DFT results

## InFeZn<sub>3</sub>O<sub>6</sub> (R3m)
HSE06 results
calculated E<sub>g</sub> (direct): 3.06 eV

## amorphous Ta<sub>0.76</sub>Ni<sub>0.12</sub>Si<sub>0.12</sub>
r²SCAN results
remark: a learned potential made the glass
density: 14.537 g/cm^3
mean coordination: 12.383
mean bond length: 2.894 Å
formation energy per atom: -0.073 eV per atom